Within r²SCAN, FePdSb4 [P21/c] is found to have a volume of the unit cell (12 atoms) of 261.8 Å³ and a volume per atom of 21.82 Å³.

Within GGA-PBEsol, Al1 Cu1 Sn1 Te4 [I-4, tetragonal] is found to have a unit cell volume (Z = 2) of 424.1 Å³.

Within HSEsol, Ru6Sn5P [Immm] is found to have a cell volume V of 368.0 Å³ and a number of atoms in the cell of 24.

Al1 Ga1 In4 P6 [Pm, monoclinic] was studied in GGA-PBE, where its unit cell volume (12 atoms) equals 293.3 Å³.

magnesium dibromide [P-3m1, trigonal] was studied in r²SCAN+D3, where its unit cell volume (Z = 1) equals 79.53 Å³.

Within optB86b-vdW, ErSeBr [Pmmn] is found to have a cell volume (6 atoms) of 178.7 Å³.

Within rev-vdW-DF2, Au3 Ca1 Sc2 [P4/mmm, tetragonal] is found to have a unit-cell volume of 123.3 Å³ and a number of atoms in the cell of 6.

Mn2Rh [Pnma] was studied in r²SCAN, where its unit cell volume equals 168.1 Å³ and its number of atoms in the cell equals 12.

Within BLYP, C2 Rh6 Sc1 Se2 [Pm, monoclinic] is found to have a unit-cell volume (11 atoms) of 176.3 Å³.

Within rVV10, Ge2 Pb1 S4 Sn1 [Pm, monoclinic] is found to have a cell volume (Z = 1) of 193.5 Å³ and a volume per atom of 24.18 Å³.

Within r²SCAN, Cu1 S3 Sr1 Y1 [Cmcm, orthorhombic] is found to have a cell volume V of 522.8 Å³, a number of atoms in the cell of 24 and a volume per atom of 21.79 Å³.

Lu1 O4 Sb1 [I4₁/a, tetragonal] was studied in r²SCAN, where its volume of the unit cell equals 290.2 Å³ and its number of atoms in the cell equals 24.

Zn6 Zr1 [Fm-3m, cubic] was studied in AM05, where its conventional cell volume equals 499.5 Å³ and its number of atoms in the cell equals 28.

Within GGA-PBE, tantalum monoarsenide [I4₁md, tetragonal] is found to have a unit-cell volume of 140.9 Å³ and a number of formula units Z of 4.

zinc metasilicate [Imm2, orthorhombic] was studied in r²SCAN, where its conventional cell volume equals 174.1 Å³, its number of atoms in the cell equals 20 and its volume per atom equals 8.703 Å³.

boron nitride [F-43m, cubic] was studied in SCAN, where its cell volume V equals 46.92 Å³, its number of formula units Z equals 4 and its volume per atom equals 5.865 Å³.

Co1 Pd1 [P3m1, trigonal] was studied in SevenNet-l3i5 (machine-learned potential), where its volume of the conventional unit cell (16 atoms) equals 215.4 Å³.

Cl1 Cs1 H1 Rb1 [R3m, rhombohedral] was studied in HSE, where its unit cell volume (hexagonal axes) equals 424.6 Å³, its number of formula units Z equals 3 and its volume per atom equals 35.38 Å³.

Within r²SCAN+rVV10, thallium bismuth ditelluride [Fd-3m, cubic] is found to have a conventional cell volume (Z = 16) of 2206 Å³.

Ag1 In1 Mg1 Pt1 [F-43m, cubic] was studied in GGA-PBEsol, where its unit cell volume equals 275.7 Å³, its number of formula units Z equals 4 and its volume per atom equals 17.23 Å³.

O8 Ti3 Zr1 [Immm, orthorhombic] was studied in r²SCAN, where its conventional cell volume equals 265.2 Å³, its number of formula units Z equals 2 and its volume per atom equals 11.05 Å³.

Within r²SCAN+rVV10, Cr1 K2 Np1 Se4 [P2/m, monoclinic] is found to have a unit cell volume (8 atoms) of 214.8 Å³.

Au2 Cu1 In1 [I4/mmm, tetragonal] was studied in PET-OMAD-S (machine-learned potential), where its unit cell volume equals 132.6 Å³ and its number of formula units Z equals 2.

La1 Mo2 P2 [I4/mmm, tetragonal] was studied in r²SCAN, where its unit cell volume (10 atoms) equals 190.4 Å³.

Within r²SCAN, Au3 In4 Sn1 [P4mm, tetragonal] is found to have a cell volume of 180.9 Å³, a number of atoms in the cell of 8 and a volume per atom of 22.61 Å³.

Hf1 Se2 Te4 V1 Zr1 [P1, triclinic] was studied in r²SCAN+D3(BJ), where its unit-cell volume equals 246.1 Å³, its number of atoms in the cell equals 9 and its volume per atom equals 27.35 Å³.

Within PET-OMat-S (machine-learned potential), KCoSe2 [R3m] is found to have a volume of the unit cell (hexagonal axes) of 261.7 Å³, a number of atoms in the cell of 12 and a volume per atom of 21.81 Å³.

zinc telluride [P6₄22, hexagonal] was studied in bond-order (force field) (remark: doubtful: it relaxed to a cell whose proportions differ from the given one's by over 8%), where its unit-cell volume (Z = 3) equals 147.8 Å³ and its volume per atom equals 24.64 Å³.

Within GGA-PBEsol, B4 In2 N3 P3 [Cm, monoclinic] is found to have a volume of the unit cell (24 atoms) of 280.6 Å³.

Within r²SCAN+SOC, As3 Au4 Ba2 Ca2 P1 [Cm, monoclinic] is found to have a conventional cell volume of 582.4 Å³ and a number of formula units Z of 2.

Ni2 Ru1 Si8 V1 [P4/mmm, tetragonal] was studied in GGA-PBE, where its volume of the conventional unit cell (12 atoms) equals 171.0 Å³.

Ag2 S1 Se2 Sn1 [Cmc2₁, orthorhombic] was studied in PET-MAD-S 1.6 (machine-learned potential), where its unit-cell volume equals 636.5 Å³ and its number of formula units Z equals 4.